a-Ta–Nb–Ge–O (16.3 at.% Ta, 8.7 at.% Nb, 4.1 at.% Ge and 70.8 at.% O) | r2SCAN+rVV10 (remark: a learned potential made the glass) | vibrational contribution to the entropy at 300 K: 2.39 k_B per atom | zero-point energy per atom: 72.7 meV atom⁻¹
a-Ti–Pb–Nb–Si–O (11.7 at.% Ti, 9.9 at.% Pb, 7.1 at.% Nb, 6.7 at.% Si and 64.5 at.% O) | r2SCAN+rVV10 (remark: a learned potential made the glass; the cells have voids) | vibrational contribution to the entropy at 300 K: 2.56 k_B per atom | zero-point energy per atom: 72.5 meV atom⁻¹
a-Al–Te–O (28.6 at.% Al, 9.5 at.% Te and 61.9 at.% O) | r2SCAN+rVV10 (remark: a learned potential made the glass) | vibrational contribution to the entropy at 300 K: 1.92 k_B per atom | zero-point energy per atom: 82.8 meV atom⁻¹
a-Ta–Ti–O (26.1 at.% Ta, 2.9 at.% Ti and 71 at.% O) | r2SCAN+rVV10 (remark: a learned potential made the glass) | vibrational contribution to the entropy at 300 K: 2.43 k_B per atom | zero-point energy per atom: 72.0 meV atom⁻¹
a-SiCNO (atomic ratio Si:C:N:O = 64:17:11:8, 2.235 g/cm3) | r2SCAN+rVV10 (remark: a learned potential made the glass) | vibrational contribution to the entropy at 300 K: 1.82 k_B per atom | zero-point energy per atom: 83.2 meV atom⁻¹
a-Si–La–Zr–O–N (21.2 at.% Si, 10 at.% La, 7.3 at.% Zr, 39.9 at.% O and 21.5 at.% N) | r2SCAN+rVV10 (remark: a learned potential made the glass) | vibrational contribution to the entropy at 300 K: 2.06 k_B per atom | zero-point energy per atom: 86.0 meV atom⁻¹
amorphous B35Fe35Ni30 | DFT (r2SCAN) (remark: a learned potential made the glass) | vibrational contribution to the entropy at 300 K: 2.68 k_B per atom | zero-point energy per atom: 57.8 meV atom⁻¹
FeSiB metallic glass (atomic ratio Fe:Si:B = 62:12:26) | DFT (r2SCAN) (remark: a learned potential made the glass) | vibrational contribution to the entropy at 300 K: 2.73 k_B per atom | zero-point energy per atom: 55.7 meV atom⁻¹
amorphous Hf82Si18 oxide | r2SCAN+rVV10 (remark: a learned potential made the glass) | vibrational contribution to the entropy at 300 K: 2.32 k_B per atom | zero-point energy per atom: 74.1 meV atom⁻¹
a-Y–Zr–Hf–Ta–O (24 at.% Y, 7 at.% Zr, 3.7 at.% Hf, 2.2 at.% Ta and 63 at.% O) | r2SCAN+rVV10 (remark: a learned potential made the glass) | vibrational contribution to the entropy at 300 K: 2.51 k_B per atom | zero-point energy per atom: 62.3 meV atom⁻¹
TiWB metallic glass (atomic ratio Ti:W:B = 64:6:30) | DFT (r2SCAN) (remark: a learned potential made the glass) | vibrational contribution to the entropy at 300 K: 2.73 k_B per atom | zero-point energy per atom: 55.7 meV atom⁻¹
a-Si–P–Al–O (20 at.% Si, 8.2 at.% P, 4.6 at.% Al and 67.3 at.% O) | r2SCAN+rVV10 (remark: a learned potential made the glass; the cells have voids) | vibrational contribution to the entropy at 300 K: 1.72 k_B per atom | zero-point energy per atom: 104 meV atom⁻¹
amorphous In55Zn45 oxide | r2SCAN+rVV10 (remark: a learned potential made the glass) | vibrational contribution to the entropy at 300 K: 2.80 k_B per atom | zero-point energy per atom: 58.1 meV atom⁻¹
a-SiTeSe (atomic ratio Si:Te:Se = 16:11:73) | r2SCAN+rVV10 (remark: a learned potential made the glass) | vibrational contribution to the entropy at 300 K: 4.91 k_B per atom | zero-point energy per atom: 30.6 meV atom⁻¹
a-Al–P–O (28.7 at.% Al, 8.1 at.% P and 63.2 at.% O) | r2SCAN+rVV10 (remark: a learned potential made the glass) | vibrational contribution to the entropy at 300 K: 1.62 k_B per atom | zero-point energy per atom: 96.7 meV atom⁻¹
a-C:H (52 at.% C and 48 at.% H, 1.716 g/cm3) | r2SCAN+rVV10 (remark: a learned potential made the glass) | vibrational contribution to the entropy at 300 K: 0.669 k_B per atom | zero-point energy per atom: 236 meV atom⁻¹
FeNiP metallic glass (atomic ratio Fe:Ni:P = 60:15:25) | DFT (r2SCAN) (remark: a learned potential made the glass) | vibrational contribution to the entropy at 300 K: 3.43 k_B per atom | zero-point energy per atom: 40.0 meV atom⁻¹
a-Nb–Ga–O (18 at.% Nb, 14.8 at.% Ga and 67.2 at.% O) | r2SCAN+rVV10 (remark: a learned potential made the glass) | vibrational contribution to the entropy at 300 K: 2.37 k_B per atom | zero-point energy per atom: 72.2 meV atom⁻¹
amorphous Ta90Si10 oxide | r2SCAN+rVV10 (remark: a learned potential made the glass) | vibrational contribution to the entropy at 300 K: 2.39 k_B per atom | zero-point energy per atom: 74.7 meV atom⁻¹
a-Si–Al–O–N (38 at.% Si, 2.9 at.% Al, 16.5 at.% O and 42.6 at.% N) | r2SCAN+rVV10 (remark: a learned potential made the glass) | vibrational contribution to the entropy at 300 K: 1.29 k_B per atom | zero-point energy per atom: 109 meV atom⁻¹
a-Hf–Ba–O (25.9 at.% Hf, 11.1 at.% Ba and 63 at.% O) | r2SCAN+rVV10 (remark: a learned potential made the glass) | vibrational contribution to the entropy at 300 K: 2.85 k_B per atom | zero-point energy per atom: 60.4 meV atom⁻¹
amorphous Si67Al33 oxynitride with 39% N | r2SCAN+rVV10 (remark: a learned potential made the glass) | vibrational contribution to the entropy at 300 K: 1.44 k_B per atom | zero-point energy per atom: 103 meV atom⁻¹
CoB metallic glass (atomic ratio Co:B = 72:28) | DFT (r2SCAN) (remark: a learned potential made the glass) | vibrational contribution to the entropy at 300 K: 2.81 k_B per atom | zero-point energy per atom: 53.5 meV atom⁻¹
a-Hf–La–O (31.9 at.% Hf, 1.7 at.% La and 66.4 at.% O) | r2SCAN+rVV10 (remark: a learned potential made the glass) | vibrational contribution to the entropy at 300 K: 2.50 k_B per atom | zero-point energy per atom: 66.6 meV atom⁻¹
a-Zn–In–Zr–Ga–O (13.8 at.% Zn, 12.2 at.% In, 10.2 at.% Zr, 4.5 at.% Ga and 59.3 at.% O) | r2SCAN+rVV10 (remark: a learned potential made the glass) | vibrational contribution to the entropy at 300 K: 2.60 k_B per atom | zero-point energy per atom: 62.3 meV atom⁻¹
amorphous Si87Al13 oxynitride with 61% N | r2SCAN+rVV10 (remark: a learned potential made the glass) | vibrational contribution to the entropy at 300 K: 1.34 k_B per atom | zero-point energy per atom: 108 meV atom⁻¹
amorphous Si74B21Zr5 oxide | r2SCAN+rVV10 (remark: a learned potential made the glass; the cells have voids) | vibrational contribution to the entropy at 300 K: 1.72 k_B per atom | zero-point energy per atom: 108 meV atom⁻¹
amorphous Si49Al32P19 oxide | r2SCAN+rVV10 (remark: a learned potential made the glass) | vibrational contribution to the entropy at 300 K: 1.73 k_B per atom | zero-point energy per atom: 102 meV atom⁻¹
a-Si–Mg–O–N (33.2 at.% Si, 2.9 at.% Mg, 53 at.% O and 10.9 at.% N) | r2SCAN+rVV10 (remark: a learned potential made the glass) | vibrational contribution to the entropy at 300 K: 1.58 k_B per atom | zero-point energy per atom: 104 meV atom⁻¹
a-B–Zr–Al–Si–O–N (28.1 at.% B, 6.8 at.% Zr, 5.5 at.% Al, 2.1 at.% Si, 35.6 at.% O and 21.8 at.% N) | r2SCAN+rVV10 (remark: a learned potential made the glass) | vibrational contribution to the entropy at 300 K: 1.49 k_B per atom | zero-point energy per atom: 117 meV atom⁻¹
CoFeNbB metallic glass (atomic ratio Co:Fe:Nb:B = 56:22:17:5) | DFT (r2SCAN) (remark: a learned potential made the glass) | vibrational contribution to the entropy at 300 K: 3.57 k_B per atom | zero-point energy per atom: 37.7 meV atom⁻¹
a-Nb–Ti–Ta–O (10.8 at.% Nb, 10.8 at.% Ti, 8.4 at.% Ta and 69.9 at.% O) | r2SCAN+rVV10 (remark: a learned potential made the glass) | vibrational contribution to the entropy at 300 K: 2.30 k_B per atom | zero-point energy per atom: 72.7 meV atom⁻¹